DFT results

| formula | space group | theory | result |
|---|---|---|---|
| ZrPtSe4 | #10 | SevenNet-0+D3(BJ) (machine-learned potential) | unit-cell volume 132.0 Å³; number of formula units Z 1 |
| Hf6Hg4C5 | P-3m1 | PBEsol | unit-cell volume (Z = 1) 241.5 Å³; volume per atom 16.10 Å³ |
| Ni3Pt | #194 | OFR2 | unit-cell volume 93.60 Å³; number of atoms in the cell 8 |
| TaVN2 | Imm2 | PBEsol | unit-cell volume 77.05 Å³; number of atoms in the cell 8 |
| Ba2OHI | #12 | MACE-MPA-0 (machine-learned potential) | unit-cell volume 596.8 Å³; number of formula units Z 4 |
| Tl2LiAgThO4 | #8 | MACE-MPA-0 (machine-learned potential) | unit-cell volume 413.0 Å³; number of atoms in the cell 18 |
| InSn2Bi | #123 | r2SCAN+rVV10 | unit-cell volume (Z = 1) 110.8 Å³; volume per atom 27.69 Å³ |
| ScVFe2 | #123 | r2SCAN | unit-cell volume (4 atoms) 58.24 Å³; volume per atom 14.56 Å³ |